## Cs2SnHgBr6 [No. 148]
PBEsol results
ΔE_f: -1.26 eV per atom